{"compound": "La-Ir-Ni-Pd compound La4Ir4NiPd", "space_group": "C2/m", "method": "HSE03", "volume of the unit cell (20 atoms) [Å³]": 426.6}
{"compound": "gold manganese nickel oxide AuMn2NiO4", "space_group": "Pmmm", "method": "MACE-MPA-0 (machine-learned potential)", "conventional cell volume [Å³]": 93.14, "number of atoms in the cell": 8, "volume per atom [Å³]": 11.64}
{"compound": "magnesium beryllium zinc oxide MgBeZn2O4", "space_group": "P3m1", "method": "SevenNet-0 (machine-learned potential)", "unit cell volume (Z = 1) [Å³]": 88.39}
{"compound": "Ga4HgSb4Te", "space_group": "R3m", "method": "PET-OMat-S (machine-learned potential)", "volume of the conventional unit cell (hexagonal axes, Z = 3) [Å³]": 938.3}
{"compound": "lutetium zirconium oxide Lu2Zr3O9", "space_group": "P1", "method": "r²SCAN", "volume of the conventional unit cell (28 atoms) [Å³]": 341.9, "volume per atom [Å³]": 12.21}
{"compound": "Ta-Fe compound TaFe3", "space_group": "Pm-3m", "method": "SevenNet-0 (machine-learned potential)", "unit cell volume (Z = 1) [Å³]": 52.04}
{"compound": "zinc-blende stannous telluride", "method": "PET-MAD-S 1.6 (machine-learned potential)", "conventional cell volume [Å³]": 367.9, "number of formula units Z": 4}
{"compound": "scandium zinc indium silicide Sc3ZnIn3Si2", "space_group": "P-62m", "method": "BEEF-vdW", "unit cell volume (9 atoms) [Å³]": 181.3}
{"compound": "rock-salt CsCl", "space_group": "Fm-3m", "method": "CHGNet 0.3.0 (machine-learned potential)", "cell volume (Z = 4) [Å³]": 360.8}
{"compound": "Na2K2SiSe4", "space_group": "Ibam", "method": "r²SCAN+rVV10", "conventional cell volume [Å³]": 1066, "number of atoms in the cell": 36}
{"compound": "SiO2 (silicon(IV) oxide)", "space_group": "Ia-3d", "method": "r²SCAN0", "cell volume [Å³]": 2448, "number of formula units Z": 48}
{"compound": "Cr-Fe-Rh compound CrFeRh6", "space_group": "P4/mmm", "method": "r²SCAN", "unit-cell volume [Å³]": 108.1, "number of formula units Z": 1}
{"compound": "Sc-Pd-Ag compound Sc2Pd5Ag", "space_group": "Pbam", "method": "r²SCAN", "unit cell volume [Å³]": 255.2, "number of formula units Z": 2}
{"compound": "BaRh2", "space_group": "Fd-3m", "method": "r²SCAN+rVV10", "volume of the conventional unit cell [Å³]": 478.8, "number of formula units Z": 8}
{"compound": "zirconium gold phosphide Zr3AuP", "space_group": "Cmcm", "method": "r²SCAN", "volume of the conventional unit cell [Å³]": 412.6, "number of formula units Z": 4, "volume per atom [Å³]": 20.63}
{"compound": "cesium copper gold iodide Cs2CuAuI6", "space_group": "I4/mmm", "method": "vdW-DF-C09", "unit-cell volume [Å³]": 746.1, "number of formula units Z": 2}